Calculated properties

Q: What does DFT (LDA) give for MnIn (P4/mmm)?
A: The volume of the unit cell is 32.14 Å³ and the number of atoms in the cell is 2.